Task: estimate the r2SCAN+rVV10 result for P-43m Cu3VS4(100) on P4/nmm WO3(001).
Answer: shortest distance across 2.02 Å